Calculated properties

Formula, Space group, Theory, Remark, Result
InGaAl2P4, "Pmn2_1, #31", r2SCAN meta-GGA, -, unit-cell volume 345.8 Å³; number of formula units Z 2; volume per atom 21.61 Å³
ZnGeO3, "Amm2, #38", r2SCAN meta-GGA, -, volume of the unit cell (Z = 2) 141.9 Å³
Mg2Ag5, "C2/m, #12", MACE-MPA-0 (machine-learned potential), -, volume of the unit cell (Z = 2) 254.5 Å³
NaBaAgGeSe4, I-4, r2SCAN meta-GGA, -, unit cell volume 444.4 Å³; number of formula units Z 2
NbP, "P-6m2, #187", optB88-vdW, -, volume of the unit cell (Z = 1) 32.50 Å³
BeZnS2, "Pmc2_1, #26", PET-OMAD-S+D3(BJ) (machine-learned potential), -, volume of the unit cell 128.7 Å³; number of formula units Z 2
Ta2Zr2S6TeSe, "Cm, #8", PET-OMAD-S (machine-learned potential), -, unit cell volume 525.0 Å³; number of atoms in the cell 24
W2Al2S5O3, "P1, #1", GGA-PBEsol, -, volume of the unit cell (12 atoms) 185.8 Å³
Ta4RuAu, P4/mmm, PET-OMat-S (machine-learned potential), doubtful: it relaxed to a cell whose proportions differ from the given one's by over 8%, volume of the conventional unit cell (6 atoms) 105.5 Å³
Ca3Al2Te6, "R3, #146", DFT-LDA, -, "volume of the unit cell (hexagonal axes, 33 atoms) 1159 Å³"
LaPtSbO6, "P312, #149", GGA-PBEsol, -, volume of the unit cell 124.4 Å³; number of formula units Z 1
Pb2SeO4F2, "C2/c, #15", GGA-PBEsol, -, conventional cell volume 540.5 Å³; number of formula units Z 4
In3GaAs4, R3m, GGA-PBEsol, -, cell volume (hexagonal axes) 658.1 Å³; number of formula units Z 3; volume per atom 27.42 Å³
Tl2PBi, "I-42d, #122", r2SCAN meta-GGA, -, unit-cell volume 540.0 Å³; number of formula units Z 4
IrPt2Sn, "P4/mmm, #123", r2SCAN meta-GGA, -, volume of the conventional unit cell 63.84 Å³; number of formula units Z 1; volume per atom 15.96 Å³
Ba2ZrS4, "I4/mmm, #139", GGA-PBEsol, -, cell volume V 381.2 Å³; number of atoms in the cell 14; volume per atom 27.23 Å³